Compound	Space group	Theory	net magnetic moment μ [Bohr magnetons per atom]
CrCs<sub>3</sub>N<sub>3</sub>	C2/m	r²SCAN	0.00